Calculated properties

At the r²SCAN level, a ScZn$_{12}$/AlP (110) stack shows an interface energy per unit area of 0.87 J m-2.

At the r²SCAN level, a Sc$_{5}$Pb$_{3}$/Ge (100) stack shows an interface energy per unit area of -0.61 J m-2.

At the r²SCAN level, a TiSb$_{2}$/Si (111) stack shows an interface energy per unit area of 1.09 J m-2.

At the r²SCAN level, a Mo$_{2}$N/c-BN (110) stack shows an interface energy per unit area of 3.33 J m-2.